Simulation summary

Within DFT (r2SCAN), Mn1 Si1 Zr1 in No. 62 is found to have an enthalpy of formation of -0.70 eV/atom.
Ag3 Cl4 Cu1 in No. 121 (+3.6% (100) biaxial strain, out-of-plane dimension fixed) was studied in MACE-MPA-0 (machine-learned potential), where its wavenumber of the lowest-lying optical phonon at the Brillouin zone centre (negative if imaginary) equals 35.70 cm-1.
A Nb substitutional on Ti in 1T-TiS$_{2}$ was studied in r2SCAN+rVV10 with HSE06 band edges, where its donor level (+1/0) above E$_{v}$ equals 0.35 eV and its donor ionization energy (+1/0) equals 0.27 eV.
Within r2SCAN+U, KVOF3 in C2/m is found to have a shear modulus of 21.3 GPa, a tensile modulus of 53.4 GPa, a Poisson ratio of 0.25, a calculated density of 3.05 g/cc, a bulk modulus of elasticity of 34.0 GPa and an A^U of 0.88.
Within r2SCAN+rVV10, Ba2 Ge1 O1 Sr1 in No. 123 is found to have an ε″ (interband, 0.5 eV) of 13, an ε″ (interband, 0.75 eV) of 11, an ε″ (interband, 1 eV) of 11, an ε″ (interband, 1.25 eV) of 11, an ε″ (interband, 1.5 eV) of 11 and an ε″ (interband, 2 eV) of 10.
C$_{4}$H$_{10}$Hg$_{2}$O$_{6}$P$_{2}$ in No. 14 was studied in r2SCAN and r2SCAN+rVV10, where its electronic contribution to the dielectric constant equals 3.14, its ionic contribution to the dielectric constant equals 2.93, its refractive index equals 1.77, its birefringence Δn equals 0.175, its normal-incidence reflectance below the band gap equals 0.078 and its electronic polarizability α$_{e}$ equals 24.5 Å³ per formula unit.
Interstitial Ti in B-Ta2O5 in C2/c (in the growth that favours it most) was studied in r2SCAN with HSE06 band edges, where its ΔE$_{f}$(q = +4) with the Fermi energy at the VBM equals -13.70 eV, its ΔE$_{f}$(q = +3) with the Fermi energy at the VBM equals -10.26 eV, its ΔE$_{f}$(q = +2) with the Fermi energy at the VBM equals -6.51 eV, its ΔE$_{f}$(q = +1) with the Fermi energy at the VBM equals -2.52 eV, its ΔE$_{f}$(q = 0) with the Fermi energy at the VBM equals 1.67 eV and its ΔE$_{f}$(q = -1) with the Fermi energy at the VBM equals 6.41 eV.
A 2D form of Mo1 S2 Te2 W1 in No. 10 (3-layer stack) was studied in PET-OMAD-S+D3(BJ) (machine-learned potential), where its cleavage energy E$_{cl}$ equals 0.99 J/m².